Simulation summary

crystal, space group, case, functional, result
C8H10CuN4O6, P-1, -, r²SCAN+rVV10, μ_0M 0.044 T
tetragonal silver gallium sulfide, -, S self-interstitial (S_i), DD-RSH-CAM, "zero-phonon line for electron capture in charge state +1 2.14 eV; lattice reorganization energy λ (e⁻ capture, initial q = +1) 0.39 eV; mean phonon energy ħω for electron capture at q = +1 44 meV; lower bound on the electron–phonon coupling strength (Huang–Rhys S) for electron capture at defect charge +1 8.8; classical energy barrier to non-radiative electron capture by the defect in charge state +1 1.99 eV; PL peak position for radiative electron capture by the +1 charge state 1.75 eV"